wurtzite ZnO (space group P63mc), Cu on Zn's site next to Si on Zn's site; PBE0; ε(2+/+) − Ev: 2.16 eV
diamond cubic elemental silicon (space group Fd-3m, cubic), ruthenium at an interstitial site; r²SCAN with HSE06 band edges; ε(+/0) − Ev: 0.27 eV; Ec − ε(+/0): 0.87 eV; ε(0/−) − Ev: 1.08 eV; Ec − ε(0/−): 0.07 eV; vs lab value: Si (Fd-3m): defect level above the valence band 0.26 eV (single crystal, for Ru, donor, interstitial, DLTS), defect level below the conduction band 0.14 eV (single crystal, for Ru, acceptor, interstitial, DLTS), defect level below the conduction band 0.14 eV (for Ru, acceptor, interstitial (uncertain))
cristobalite-type boron arsenate, silicon-on-boron substitution; r²SCAN with HSE06 band edges (remark: further charges may be stable); ε(+/−) − Ev: 4.80 eV; Ec − ε(+/−): 2.06 eV
yttrium thiophosphate (space group I41/acd, tetragonal), fluorine-on-sulfur substitution, site 32g at 0.09 0.11 0.0; r²SCAN with HSE06 band edges; ε(+/−) − Ev: 1.74 eV; Ec − ε(+/−): 1.46 eV
monoclinic HfO2 (space group P21/c), Ba on Hf's site next to N on O's site; r2SCAN (remark: the host may rearrange around Ba_Hf–N_O(+3)); ε(3+/2+) − Ev: 0.55 eV
α-quartz silicon dioxide, arsenic–arsenic defect pair (As_Si–As_Si); PBE0 (remark: the host may rearrange around As_Si–As_Si(0)); ε(2+/0) − Ev: 3.22 eV
monoclinic zirconium oxide, vacancy–fluorine defect pair (V_O–F_O); PBE0 (remark: at or just beyond a band edge in HSE06); ε(−/2−) − Ev: 5.64 eV; Ec − ε(−/2−): 0.33 eV
nowackiite (Cu6Zn3As4S12), nitrogen-on-sulfur substitution, site 9b at 0.11 0.36 0.74; DD-RSH-CAM; ε(0/−) − Ev: 0.69 eV; Ec − ε(0/−): 1.26 eV
lanthanum zinc titanate (space group P21/c, monoclinic), vacancy on the oxygen sublattice, site 4e at 0.34 0.22 0.04; r²SCAN with HSE06 band edges; ε(2+/+) − Ev: 3.15 eV; Ec − ε(2+/+): 1.54 eV; ε(+/0) − Ev: 3.26 eV; Ec − ε(+/0): 1.43 eV; ε(0/−) − Ev: 4.03 eV; Ec − ε(0/−): 0.66 eV
zircon (ZrSiO4), phosphorus–nitrogen defect pair (P_Si–N_O); PBE0 (remark: N_O–P_Si(+5) may not be converged; the host may rearrange around N_O–P_Si(+3); the host may rearrange around N_O–P_Si(+5)); ε(5+/3+) − Ev: 0.92 eV
BiMg2O2(PO4) (space group Pnma, orthorhombic), lead-on-bismuth substitution; r²SCAN with HSE06 band edges; ε(0/−) − Ev: 1.72 eV; Ec − ε(0/−): 3.36 eV
Zn2VN3 (space group Cmc21), Si on V's site; HSE06 (remark: further charges may be stable); ε(0/−) − Ev: 0.31 eV; Ec − ε(0/−): 2.04 eV
magnesium selenate (space group Cmcm, orthorhombic), sulfur-on-oxygen substitution, site 8f at 0 0.24 0.04; HSE06; ε(2+/+) − Ev: 2.59 eV; Ec − ε(2+/+): 2.75 eV; ε(+/0) − Ev: 3.32 eV; Ec − ε(+/0): 2.03 eV
Cu2GaAlO4 (space group P-3m1, trigonal), gallium-on-copper antisite defect; HSE06 (remark: further charges may be stable); ε(2+/+) − Ev: 0.41 eV; Ec − ε(2+/+): 2.47 eV; ε(+/0) − Ev: 1.20 eV; Ec − ε(+/0): 1.68 eV
tetragonal AGS, interstitial sulfur; HSE06; ε(+/0) − Ev: 0.42 eV; Ec − ε(+/0): 1.83 eV
tetragonal rutile stannic oxide, gold-on-tin substitution; HSE06 (remark: further charges may be stable); ε(+/0) − Ev: 1.82 eV; Ec − ε(+/0): 1.02 eV; ε(0/−) − Ev: 2.49 eV; Ec − ε(0/−): 0.35 eV
Zn2Sn2AsP3 (space group C2, monoclinic), neodymium-on-zinc substitution; r²SCAN with HSE06 band edges (remark: 4f levels left out); ε(+/0) − Ev: 1.39 eV; Ec − ε(+/0): 0.01 eV
luzonite Ga3AlAs4 (space group P-43m), Mn on Ga's site; HSE06; ε(0/−) − Ev: 0.05 eV; Ec − ε(0/−): 1.61 eV
DyMoO4Cl (space group C2/m, monoclinic), oxygen-on-chlorine antisite defect; r²SCAN with HSE06 band edges (remark: 4f levels left out); ε(+/0) − Ev: 1.70 eV; Ec − ε(+/0): 2.10 eV; ε(0/−) − Ev: 1.93 eV; Ec − ε(0/−): 1.87 eV
thorium nitride iodide (space group P4/nmm, tetragonal), oxygen-on-nitrogen substitution; HSE06 (remark: further charges may be stable); ε(+/0) − Ev: 3.67 eV; Ec − ε(+/0): 0.04 eV
MoTeO6 (space group R-3, rhombohedral), hydrogen at an interstitial site; HSE06; ε(+/−) − Ev: 2.67 eV; Ec − ε(+/−): 0.21 eV
hafnium zirconate (space group Pc, monoclinic), oxygen–fluorine defect pair (O_i–F_O), an ordered alloy; r2SCAN (remark: F_O–O_i(-1) has rearranged away from the named sites; the host may rearrange around F_O–O_i(-3)); ε(−/3−) − Ev: 4.43 eV
Ti2SnO6 (space group P-31m, trigonal), interstitial tin; r²SCAN with HSE06 band edges (remark: further charges may be stable); ε(+/0) − Ev: 3.47 eV; Ec − ε(+/0): 0.01 eV
Ruddlesden-Popper SrLa2Al2O7, vacancy on the oxygen sublattice, site 2b at 0 0 0.5; DD-RSH-CAM (remark: further charges may be stable); ε(2+/+) − Ev: 4.49 eV; Ec − ε(2+/+): 1.15 eV; ε(+/0) − Ev: 5.05 eV; Ec − ε(+/0): 0.58 eV